crystal	space group	case	method	remark	result
rhombohedral GaAlO3	#161	-	r²SCAN	-	enthalpy of formation -2.68 eV/atom
Tl2BaNbCl8	P2/m	-	r²SCAN+rVV10	-	net spin moment 0.00 μB per atom
rhombohedral FeIn2SnO6	#148	ferromagnetic order	r²SCAN	doubtful: the run may have ended in a false, metastable or unconverged electronic or spin state	density of electronic states g(E) within roughly 0.4 eV on either side of the Fermi level 0.295 states/eV per atom
monoclinic MnO(SeO4)	#15	-	r²SCAN+U shifted to the HSE06 gap	-	principal refractive index at 589 nm (4° from a) 2.41; n (E ∥ b, λ = 589 nm) 2.57; refractive index at 589 nm for light polarized nearly perpendicular to the ab plane 3.04
rhombohedral NaLi2CrF6	#148	constrained to the NaLi2MoF6 lattice	DSH	-	maximum spin magnetic moment on a single atom 2.928 Bohr magnetons
LaRu2SiAs	I4mm	-0.5% biaxial strain in the (001) plane	r²SCAN	-	frequency of the lowest Γ-point optical mode (negative values denote imaginary frequencies) 116.0 cm^-1
orthorhombic Sr2YCu2CoO7	#46	-	r²SCAN+U and HSE06	-	elastic tensor component C11 191 GPa; elastic tensor component C12 76.1 GPa; elastic tensor component C13 70.5 GPa; elastic tensor component C22 244 GPa; elastic tensor component C23 89.9 GPa; elastic tensor component C33 262 GPa
monoclinic CsRbMnCl4	#11	-	r²SCAN+U+rVV10	-	electron density-of-states effective mass 0.51 m₀; 300 K effective density of conduction-band states N_C 9.2e+18 per cm³; energy separation to the next conduction band of the same spin 0.13 eV; valence-band hole effective mass 2.0 m₀; hole DOS effective mass 5.3 m₀; effective density of states at the valence band edge at 300 K 3.1e+20 per cm³
monoclinic PrCu3ScTc3O12	#13	-	r²SCAN+U+rVV10	-	crystallographic density D_x 6.64 g/cc; energy above the convex hull of competing phases -22 meV atom⁻¹
rhombohedral Zn3Al3Ga2	#166	-	MACE-MPA-0 (machine-learned potential)	doubtful: the cell and its end members may not have kept one structure	alloy formation enthalpy from the R-3m parent compounds Zn3Ga5 and Zn3Al5 3.749 meV atom⁻¹
AgGaTe2	I-42d	Te vacancy	DD-RSH-CAM	-	emission FWHM at 300 K for hole capture in charge state -1 0.23 eV
monoclinic C16H14BrNO4	#4	-	HSE06	-	calculated E_g 4.80 eV
tetragonal ZrAuIn2	#123	-	r²SCAN	-	absorption cross section per particle volume (C_abs/V) for a small sphere immersed in water, 400 to 700 nm 11 μm²/μm³; absorption cross section per particle volume (C_abs/V) for a small sphere immersed in water, 700 to 1350 nm 5.9 μm²/μm³
trigonal BaMgHg2Al2	#164	-	PET-MAD-S 1.6 (machine-learned potential)	-	frequency of the lowest Γ-point optical mode (negative values denote imaginary frequencies) 38.52 cm^-1
chalcopyrite CdSiAs2	I-42d	at 300 K	r²SCAN	-	a-axis phonon thermal conductivity κ_ph 8.0 W/mK; lattice thermal conductivity along [010] 8.0 W/mK; κ_L,c 7.1 W/mK
monoclinic ordered CaGa1.5Al0.5	#8	-	r²SCAN	-	elastic tensor component C11 109 GPa; elastic tensor component C12 31.2 GPa; elastic tensor component C13 24.2 GPa; elastic tensor component C22 107 GPa; elastic tensor component C23 38.0 GPa; elastic tensor component C33 103 GPa
tetragonal Sr3Ga2O6	#139	n-type carriers	HSE06 + SOC	-	900 K Seebeck coefficient when doped to 1e+18 carriers per cubic centimeter -540 μV/K; 900 K Seebeck coefficient when doped to 1e+19 carriers per cubic centimeter -343 μV/K; 900 K Seebeck coefficient when doped to 1e+20 carriers per cubic centimeter -161 μV/K
monoclinic Y4SbAs2Te	#10	-	r²SCAN+rVV10	-	modulus of rigidity 49.7 GPa; Young's modulus 122 GPa; Poisson ratio 0.23; crystallographic density D_x 5.86 g/cc; hydrostatic bulk modulus 75.5 GPa; universal anisotropic index 0.83
LiVN2	I-42d	-	r²SCAN	-	conduction-band effective mass parallel to the ab plane 0.70 m₀; conduction-band effective mass along c 0.61 m₀
rhombohedral Mg4IrAg2	#166	-	r²SCAN	-	modulus of rigidity 31.3 GPa; Young's modulus 82.0 GPa; Poisson ratio 0.31; crystallographic density D_x 6.41 g/cc; hydrostatic bulk modulus 71.1 GPa; universal anisotropic index 0.15
Sc2Pt	P-62m	-	r²SCAN	-	enthalpy of formation -0.99 eV/atom
monoclinic Ca4PrO(BO3)3	#8	-	r²SCAN	-	position of the strongest Raman peak 933 cm^-1; percentage contribution of the strongest mode to the total integrated Raman intensity 12; absolute Raman efficiency of the dominant peak 11 ×10⁻⁹ per cm per sr; differential Raman cross section per unit volume summed over all lines 90 ×10⁻⁹ per cm per sr; average electronic permittivity ε_el 3.05
Sr-åkermanite (Sr2MgSi2O7)	P-421m	-	r²SCAN	-	Bader partial charge averaged over Sr sites 1.67 e; Bader partial charge averaged over Mg sites 1.75 e; Bader partial charge averaged over Si sites 3.30 e; Bader partial charge averaged over O sites -1.67 e
CaCrCuAs2	I-4m2	-	r²SCAN	-	unscreened Drude ħω_p 2.99 eV; smallest principal value of unscreened ħω_p 2.85 eV; energy of the lowest plasmon mode 15.71 eV; solar absorptance of an opaque sample 60 %; visible light transmittance of a 10 nm film 41 %; hyperbolic bandwidth 0.00 eV
orthorhombic Ba2Al3Ge	#25	-	r²SCAN	-	absorption cross section per particle volume (C_abs/V) for a small sphere immersed in water, 400 to 700 nm 12 μm²/μm³; absorption cross section per particle volume (C_abs/V) for a small sphere immersed in water, 700 to 1350 nm 5.4 μm²/μm³
monoclinic GeTa2O6	#9	Ge self-interstitial, at the chemical potential limit most favorable to the defect	r²SCAN with HSE06 band edges	further charges may be stable	E_f(q = +4, E_F = E_VBM) -4.65 eV; E_f(q = +3, E_F = E_VBM) -3.20 eV; E_f(q = +2, E_F = E_VBM) -1.81 eV; E_f(q = 0, E_F = E_VBM) 4.20 eV
tetragonal Ba5Rh2Au	#140	-	r²SCAN	-	intraband plasma frequency 2.10 eV; Fermi velocity v_F (rms) 2.61 ×10⁵ m/s; product of resistivity and mean free path 32.5 ×10⁻¹⁶ Ω m²; minimum unscreened plasma frequency 2.00 eV; maximum plasma energy ħω_p 2.28 eV; ρλ along the most favorable axis 29.8 ×10⁻¹⁶ Ω m²
c-BN	-	B monovacancy neighboring a C-on-N substitution	HSE06	C_N–v_B(+1) can rearrange into a lower defect; C_N–v_B can rearrange into a lower defect; shallow levels aren't counted	maximum stable charge 1 e
3R-CuCrO2(1-102)/defect chalcopyrite ZnAl2Te4(001) heterostructure, lattice match 3	-	-	r²SCAN+rVV10 with HSE06 band edges	-	band offset VBM(CuCrO2) − VBM(ZnAl2Te4) -0.714 eV; band offset CBM(CuCrO2) − CBM(ZnAl2Te4) 0.350 eV
cubic Co16Al15B	#225	-	r²SCAN	-	modulus of rigidity 130 GPa; Young's modulus 316 GPa
triclinic KRbSe2O8F2	#1	-	r²SCAN0	doubtful: it includes the strain energy of another functional's geometry	alloy formation enthalpy from the P-1 parent compounds RbSeO4F and KSeO4F 1.608 meV atom⁻¹
monoclinic ordered Hg0.5Cd0.5S	#8	-	r²SCAN	-	frequency of the lowest Γ-point optical mode (negative values denote imaginary frequencies) 22.05 cm^-1